Simulation summary

compound & symmetry & method & remark & result \\
\hline
monoclinic Sc4N2Se3 & C2/m, no. 12 & r2SCAN & - & volume of the unit cell 343.3 Å³; number of formula units Z 2; volume per atom 19.07 Å³ \\
triclinic Ti2ZrSiO8 & P-1, no. 2 & PBE & - & unit-cell volume 126.7 Å³; number of atoms in the cell 12 \\
tetragonal InNi2Cu2Y & P-4m2, no. 115 & PBEsol & - & unit cell volume (Z = 2) 174.7 Å³ \\
trigonal MoHfN2 & P-3m1, no. 164 & PET-MAD-S 1.6 (machine-learned potential) & - & volume of the conventional unit cell 44.31 Å³; number of formula units Z 1 \\
monoclinic GeSi5 & P2/m, no. 10 & LDA & - & unit cell volume 241.6 Å³; number of formula units Z 2 \\
hexagonal NaRb2P & P6_3/mmc, no. 194 & PBEsol & - & volume of the unit cell 263.7 Å³; number of formula units Z 2 \\
tetragonal NiCoNb4 & P4/mcc, no. 124 & r2SCAN & - & cell volume 186.0 Å³; number of atoms in the cell 12 \\
rhombohedral NaSbSe2 & R-3m, no. 166 & r²SCAN+rVV10 & - & cell volume V (hexagonal axes, 12 atoms) 304.4 Å³ \\
TiSiC2 & Pm & PET-OMat-S (machine-learned potential) & - & cell volume (20 atoms) 237.7 Å³; volume per atom 11.89 Å³ \\
tetragonal WTa6Ti & P4/mmm, no. 123 & r²SCAN+rVV10 & - & unit cell volume 139.4 Å³; number of atoms in the cell 8; volume per atom 17.43 Å³ \\
tetragonal tungsten triselenide (WSe3) & P-42_1m, no. 113 & PET-MAD-S 1.6 (machine-learned potential) & doubtful & cell volume 619.8 Å³; number of formula units Z 4 \\
hexagonal AlTiNbC & P-6m2, no. 187 & PBEsol & - & volume of the conventional unit cell 222.3 Å³; number of formula units Z 4; volume per atom 13.89 Å³ \\